{"formula": "Li3BaHoO4", "sg": "P21/m", "xc": "r2SCAN", "conventional cell volume (18 atoms) [Å³]": 223.9}
{"formula": "orthorhombic GaCsOS", "sg": "Pmm2, #25", "xc": "WC", "conventional cell volume (Z = 1) [Å³]": 92.73}
{"formula": "monoclinic tantalum diantimonide", "sg": "C2/m, #12", "xc": "LDA", "conventional cell volume (Z = 4) [Å³]": 260.1}
{"formula": "ZnInGa", "sg": "P4/nmm", "xc": "PBEsol", "conventional cell volume [Å³]": 115.6, "number of atoms in the cell": 6}
{"formula": "zinc-blende GaP", "sg": "F-43m", "xc": "PET-OMAD-S (machine-learned potential)", "conventional cell volume [Å³]": 160.8, "number of formula units Z": 4}
{"formula": "orthorhombic calcium stannate", "sg": "Cmcm, #63", "xc": "r2SCAN+rVV10", "conventional cell volume (20 atoms) [Å³]": 241.4, "volume per atom [Å³]": 12.07}
{"formula": "BaGaAlS4", "sg": "P4/nbm", "xc": "PET-MAD-S 1.6 (machine-learned potential)", "conventional cell volume (14 atoms) [Å³]": 364.5, "volume per atom [Å³]": 26.04}
{"formula": "Ca2PbSiO4I2", "sg": "P-1", "xc": "r2SCAN+rVV10", "conventional cell volume [Å³]": 430.4, "number of atoms in the cell": 20}
{"formula": "orthorhombic In3SbSeS", "sg": "Cmcm, #63", "xc": "HISS+SOC", "conventional cell volume [Å³]": 599.7, "number of atoms in the cell": 24, "volume per atom [Å³]": 24.99}
{"formula": "orthorhombic Al3Ru4W", "sg": "Pmmm, #47", "xc": "PBEsol", "conventional cell volume [Å³]": 109.0, "number of formula units Z": 1}
{"formula": "Ag2HfS2Te", "sg": "C2/m", "xc": "r2SCAN", "conventional cell volume (Z = 4) [Å³]": 616.3}
{"formula": "tetragonal GaHg2AgSe4", "sg": "I-4, #82", "xc": "r2SCAN+rVV10", "conventional cell volume [Å³]": 426.9, "number of atoms in the cell": 16}
{"formula": "tetragonal Ni2ZnO4", "sg": "I4_1/a, #88", "xc": "r2SCAN+U", "conventional cell volume (28 atoms) [Å³]": 275.2}
{"formula": "trigonal GeBiSb3S7", "sg": "P3m1, #156", "xc": "LDA", "conventional cell volume [Å³]": 267.8, "number of atoms in the cell": 12}
{"formula": "monoclinic PtWSe4", "sg": "C2/m, #12", "xc": "r2SCAN+rVV10", "conventional cell volume (Z = 2) [Å³]": 261.4}
{"formula": "Sr2Pd3CdBi4", "sg": "P-4m2", "xc": "r2SCAN", "conventional cell volume (10 atoms) [Å³]": 266.3}
{"formula": "triclinic Al2NP", "sg": "P1, #1", "xc": "PBEsol", "remark": "doubtful: it relaxed to a cell whose proportions differ from the given one's by over 8%", "conventional cell volume (Z = 2) [Å³]": 117.3}
{"formula": "cubic InNiZrLi", "sg": "P-43m, #215", "xc": "MACE-MPA-0 (machine-learned potential)", "conventional cell volume [Å³]": 267.9, "number of formula units Z": 4}
{"formula": "Ti3Sn", "sg": "Pm-3m", "xc": "TM", "conventional cell volume [Å³]": 70.64, "number of atoms in the cell": 4}
{"formula": "tetragonal InSc8S4", "sg": "I4/m, #87", "xc": "r2SCAN", "conventional cell volume (26 atoms) [Å³]": 537.7}
{"formula": "hexagonal In9Ni2Ba", "sg": "P6/mmm, #191", "xc": "r2SCAN+rVV10", "conventional cell volume [Å³]": 283.3, "number of atoms in the cell": 12}
{"formula": "Cd5STe4", "sg": "R3m", "xc": "PET-MAD-S 1.6 (machine-learned potential)", "conventional cell volume (hexagonal axes) [Å³]": 993.2, "number of formula units Z": 3}
{"formula": "CoTe2", "sg": "P-3m1", "xc": "rev-vdW-DF2", "conventional cell volume [Å³]": 67.26, "number of atoms in the cell": 3, "volume per atom [Å³]": 22.42}
{"formula": "orthorhombic MnSr2O3", "sg": "Immm, #71", "xc": "PET-OMat-S (machine-learned potential)", "conventional cell volume [Å³]": 181.8, "number of atoms in the cell": 12}